First-principles data

compound  symmetry  theory  result
NiPt6Si  Fm-3m  r²SCAN  unit cell volume 462.4 Å³; number of formula units Z 4
BaSrZnCd3Al2Si2  P1  PBEsol  cell volume 222.8 Å³; number of formula units Z 1
Hg13Se2  C2/m  r²SCAN  volume of the conventional unit cell 811.8 Å³; number of formula units Z 2
TbS  Pm-3m  PBEsol  cell volume V 38.02 Å³; number of formula units Z 1; volume per atom 19.01 Å³
BaCaPH  P6_3mc  PET-OMat-S+D3(BJ) (machine-learned potential)  volume of the conventional unit cell 208.2 Å³; number of atoms in the cell 8; volume per atom 26.03 Å³
ScHfN2  P6_3/mmc  PBEsol  unit-cell volume 90.68 Å³; number of formula units Z 2
HfZr3CN3  Amm2  r²SCAN  volume of the unit cell (16 atoms) 195.1 Å³
half-Heusler MgCuSb  F-43m  PET-OMAD-S (machine-learned potential)  unit cell volume (Z = 4) 233.8 Å³
β-NaFeO2  -  rev-vdW-DF2  unit cell volume 216.0 Å³; number of formula units Z 4; volume per atom 13.50 Å³
CoPd3Si8  Cmmm  PBEsol  unit cell volume (24 atoms) 356.6 Å³; volume per atom 14.86 Å³
As  Pm-3m  r²SCAN  unit cell volume 19.94 Å³; number of atoms in the cell 1
BaLaAuS3  Pnma  r²SCAN  volume of the conventional unit cell (Z = 4) 729.1 Å³
Ca2ZnWO6  I4/m  PBEsol  cell volume (20 atoms) 233.7 Å³
Ga2Al3PAs4  Imm2  HSE06  unit cell volume 446.3 Å³; number of formula units Z 2; volume per atom 22.32 Å³
Al2MnCo  P4/mmm  PET-OMat-S (machine-learned potential)  volume of the unit cell 49.33 Å³; number of formula units Z 1
LaYO2I2  Imma  PBE+D3(BJ)  unit cell volume (24 atoms) 591.7 Å³
Nb2Pt2Ag3Pd5  Cm  PET-MAD-S 1.6 (machine-learned potential)  unit-cell volume 380.8 Å³; number of formula units Z 2; volume per atom 15.87 Å³
ZnAl2GeSe6  P-31m  r2SCAN+rVV10  volume of the conventional unit cell (Z = 1) 212.9 Å³; volume per atom 21.29 Å³
La2CoSiGe  Cm  PET-OMat-S (machine-learned potential)  cell volume V 455.7 Å³; number of atoms in the cell 20; volume per atom 22.79 Å³
Ir2ZnAl  Fm-3m  OFR2  unit cell volume (Z = 4) 214.1 Å³
Rb4Cd3MnF12  R-3m  PBE+U  volume of the conventional unit cell (hexagonal axes, 60 atoms) 1120 Å³; volume per atom 18.66 Å³
CaCuN  P6_3/mmc  r²SCAN  conventional cell volume 79.45 Å³; number of atoms in the cell 6
PbBi2HfO6  R3  HSE06  unit cell volume (hexagonal axes, 30 atoms) 485.2 Å³; volume per atom 16.17 Å³
Pt2Co3  R-3m  PBEsol  cell volume V (hexagonal axes) 189.6 Å³; number of formula units Z 3
TlGeClF6  P1  r²SCAN  unit cell volume (Z = 1) 131.9 Å³
C18H14N2O  C2/c  r2SCAN+rVV10  cell volume V 1317 Å³; number of formula units Z 4
TcSi  P2_13  PET-OMAD-S (machine-learned potential)  volume of the conventional unit cell 105.7 Å³; number of atoms in the cell 8; volume per atom 13.21 Å³
Rb3KNa4S4  I4mm  PBEsol  conventional cell volume (24 atoms) 642.1 Å³
RhSe2  P-3m1  r²SCAN  volume of the unit cell 59.49 Å³; number of formula units Z 1
Fe3P6O20  C2221  r2SCAN+U  unit cell volume (116 atoms) 1646 Å³
CaHgSn  P6_3mc  r²SCAN  volume of the conventional unit cell 158.0 Å³; number of atoms in the cell 6
ScZr3C  Pm-3m  r²SCAN  volume of the unit cell 99.89 Å³; number of formula units Z 1; volume per atom 19.98 Å³